{"compound": "La2GaTe", "space_group": "R-3m", "method": "DFT (PBEsol)", "longitudinal sound speed in the polycrystalline material [km/s]": 3.650, "v_t (polycrystal) [km/s]": 1.856, "Debye temperature from elastic constants [K]": 196.5}
{"compound": "NbO₂", "space_group": "Fm3̄m", "experiment": "NbO2 (low-temperature phase (distorted rutile), I41/a): Debye temperature = 596 K (from elastic constants); NbO2 (tetragonal, I41/a): longitudinal speed of sound = 7.877 km/s (298 K, Hill average from single-crystal constants, ultrasonic pulse), transverse speed of sound = 4.069 km/s (298 K, Hill average from single-crystal constants, ultrasonic pulse)", "method": "DFT (PBEsol)", "longitudinal sound speed in the polycrystalline material [km/s]": 7.377, "v_t (polycrystal) [km/s]": 3.093, "Debye temperature from elastic constants [K]": 482.1}
{"compound": "TiNb₃V₂Bi₂", "space_group": "I4mm", "method": "DFT (PBEsol)", "longitudinal sound speed in the polycrystalline material [km/s]": 4.543, "v_t (polycrystal) [km/s]": 2.095, "Debye temperature from elastic constants [K]": 268.5}